DFT results

According to PBEsol+D3, Mg4Hg2Te3S3 [P1, #1] has a harmonic mean of the directional hole effective masses of 0.369 m_e and a mixing enthalpy with respect to Cc Mg2HgTe3 and Cc Mg2HgS3 of 30.11 meV atom⁻¹.

According to HSE, MnSb2N4H8S4 [C2/c, #15] has an electronic dielectric constant of 5.11, a refractive index of 2.26, a Δn of 0.275, a normal-incidence reflectance below the band gap of 0.150 and an electronic polarizability volume of 34.3 Å³ per formula unit.

At the Boltzmann equation in PET-MAD, on a structure that the potential relaxed and DFT didn't level, MgZr2Ge2B2O12 [R-3] (temperature: 300) shows a direction-averaged lattice thermal conductivity at 300 K from the phonon BTE with a machine-learning interatomic potential of 7.45 W/m-K, a highest principal lattice thermal conductivity at 300 K from the Peierls–Boltzmann equation with a machine-learned force field of 9.30 W/m-K, a phonon thermal conductivity κph in the direction where it is lowest, from the Boltzmann equation with an ML potential at 300 K of 3.75 W/m-K, a κL,max/κL,min at 300 K (MLIP, BTE) of 2.48, an average lattice thermal conductivity without isotope scattering at 300 K from the Boltzmann transport equation with a machine-learned interatomic potential of 7.61 W/m-K and a mean ratio of phonon linewidth to phonon frequency at 300 K from the Boltzmann equation with MLIP force constants of 1.27 %.

According to BLYP, BaVCl6 [R-3, #148] (spin spiral with a rotation angle of 120°) has a net magnetization of 0.0 μB per atom.

At the LDA level, the TiNiSb (331) surface [F-43m, #216] (NM calculation) shows a surface energy of 1.4 J/m².

According to PET-OMAD-S (machine-learned potential), Zn2Ge2P3As [C2, #5] has an enthalpy of formation of -0.2 eV per atom.

According to r2SCAN+rVV10, Rb3Np2HfS6 [C2/m] has a Fermi-level DOS including spin-orbit effects of 0.41 per eV per atom.

According to r²SCAN, NaBa2B17C [P4mm, #99] has a calculated bandgap energy of 0.0 eV.

At the r²SCAN level, Ca2LaTaN4 [Pmn21, #31] shows a cell volume per atom of 18 Å³ per atom.

At the r2SCAN+rVV10 level, KNbOBr2Cl2 [C2] shows an electron effective mass m* of 2.40 m_e.

At the r2SCAN+rVV10 with HSE06 band edges level, Te vacancy in Cu6NbVTe8 [P-42m] (site 4n at 0.25 0.25 0.37, in the growth that favours it most) (remark: further charges may be stable) shows a formation energy with the Fermi level at midgap of 3.09 eV.

According to r²SCAN, Ba2CaH6 [Fm-3m] has an electron effective mass m* of 0.43 m_e.

According to r²SCAN, Au8Zn3Al2 [Cmmm, #65] has an imaginary dielectric function ε2 (interband only) at 0.5 eV of 89, an imaginary dielectric function ε2 (interband only) at 0.75 eV of 55, an imaginary dielectric function ε2 (interband only) at 1 eV of 42, an imaginary dielectric function ε2 (interband only) at 1.25 eV of 33, an imaginary dielectric function ε2 (interband only) at 1.5 eV of 25 and an imaginary dielectric function ε2 (interband only) at 2 eV of 14.

At the r²SCAN level, a neutral V_Ca center in Ca3CuIrO6 [C2/c, #15] (8f (0.19, 0.42, 0.38), under calcium-rich growth conditions) shows a formation enthalpy of 6.2 eV.

At the HSE level, LiSmCu2P2 [P-3m1, #164] shows a ni(300 K) of 2.1e+20 cm⁻³, a ni(600 K) of 2.3e+20 cm⁻³ and a ni(900 K) of 2.6e+20 cm⁻³.

At the r²SCAN level, GaN with an amorphous Sc0.7Si0.3O1.65 overlayer (remark: a learned potential made the glass) shows a gate insulator density ρ_ins of 3.08 g/cm^3 and an insulator ε∞ of 3.31.